Calculated properties

β-GeS2 in P21/c
functional: HSEsol
volume of the unit cell: 1321 Å³
number of atoms in the cell: 48

Ti3GeO8 in P-4m2
functional: DFT-r2SCAN
volume of the unit cell (Z = 1): 134.5 Å³
volume per atom: 11.21 Å³

tetragonal BaCo$_{2}$P$_{2}$ in I4/mmm
functional: DFT-PBEsol
volume of the unit cell (10 atoms): 173.0 Å³
volume per atom: 17.30 Å³

pyrite-type OsSe$_{2}$
functional: optB88-vdW
volume of the unit cell: 220.0 Å³
number of formula units Z: 4

orthorhombic MoPtNi$_{2}$ in Pmm2
functional: r2SCAN+rVV10
volume of the unit cell (4 atoms): 51.28 Å³
volume per atom: 12.82 Å³

rhombohedral As$_{4}$SeS$_{2}$ in R$\bar{3}$m
functional: rVV10
volume of the unit cell (hexagonal axes): 473.2 Å³
number of formula units Z: 3

cubic Fe$_{3}$O$_{4}$ in Fd$\bar{3}$m
functional: DFT-PBEsol
remark: not the ground state
volume of the unit cell (Z = 8): 521.4 Å³
volume per atom: 9.310 Å³

YbRhIn5 in P4/mmm
functional: DFT-r2SCAN
volume of the unit cell: 159.2 Å³
number of atoms in the cell: 7